orthorhombic SiSe2 (Ibam), scheme: MBD, parts: chains / HSE06+TS / interchain E_b (HSE06+TS): 106 meV/Å